Task: estimate the DFT (PBEsol) result for Y2TaNbO8 (#5).
Answer: volume of the unit cell 289.8 Å³ and number of formula units Z 2